CGeLa2O7 (P-1) was studied in r2SCAN, where its 4p-projected electron count per Ge site in the occupied bands equals 1.0, its mean energy of the filled germanium 4p states measured from the valence band edge equals -3.81 eV, its 2p-projected electron count per C site in the occupied bands equals 1.4, its mean energy of the filled carbon 2p states measured from the valence band edge equals -5.90 eV, its 2p-projected electron count per O site in the occupied bands equals 4.8 and its mean energy of the filled oxygen 2p states measured from the valence band edge equals -2.45 eV. aluminum tantalum nitride (AlTa3N4) (Pm-3m) was studied in HSE06, where its calculated energy gap including spin-orbit interaction equals 0.00 eV. Within r2SCAN+U, åkermanite-type Ba2Ge2MnO7 is found to have an energy above the convex hull of 0.0 meV/atom and a mass per unit volume of 4.85 g/cm3. Within PBEsol, calcium hafnium tin nitride (Ca3Hf2SnN6) (C2/m) is found to have an εs of 40.4. Within HSE06, rubidium potassium arsenide (RbKAs3) (Fmmm) is found to have a calculated VBM–CBM gap of 0.84 eV. Within r2SCAN+U, lutetium iron oxide (LuFe2O4) (C2/m) is found to have a stiffness matrix element C44 of 76.8 GPa, a stiffness matrix element C55 of 73.2 GPa, a stiffness matrix element C66 of 58.1 GPa, a stiffness matrix element C15 of 10.2 GPa, a stiffness matrix element C25 of -4.2 GPa and a stiffness matrix element C35 of -5.9 GPa. Bi2OSe2 (Ibam) was studied in r2SCAN+rVV10, where its average volume per atom equals 23.6 A^3/atom. Rh4AsP (R-3m) was studied in r2SCAN, where its plasma frequency ωp equals 6.21 eV, its root mean square (RMS) electron velocity on the Fermi surface equals 8.19 ×10⁵ m/s, its product of resistivity and mean free path equals 10.6 ×10⁻¹⁶ Ω m², its smallest intraband plasma frequency equals 5.90 eV, its largest principal plasma frequency equals 6.36 eV and its ρλ along the most favorable axis equals 10.1 ×10⁻¹⁶ Ω m². Within OFR2, Si5C (I-4m2) (on the lattice of Ge5C) is found to have a calculated VBM–CBM gap of 0.00 eV. GeS2Sn (Pmc21) was studied in r2SCAN+rVV10, where its energy above the convex hull equals 20 meV/atom, its cohesive energy equals 3.81 eV/atom, its mass per unit volume equals 4.68 g/cm3 and its formation energy E_f calculated with spin–orbit coupling (SOC) equals -0.388 eV/atom. Within r2SCAN, the (001) facet of Ti-Cu compound Ti2Cu3 (I4/mmm) (Cu termination above Ti) is found to have a work function of 4.25 eV. the La-Rh-Au compound La6Rh3Au (P21/m) was studied in r2SCAN, where its E_f equals -0.71 eV/atom.